Computed values

At the r2SCAN+rVV10 level, Sr2Ag3InSb4 (space group P-4m2) shows an energy above hull of 118 meV/atom, a cohesive energy of 3.17 eV/atom, a states at Fermi level of 0.20 per eV per atom, an unenhanced Sommerfeld coefficient of 4.7 mJ/(mol K²), a density of 6.70 g/cm³ and a formation energy with spin-orbit coupling of -0.443 eV/atom.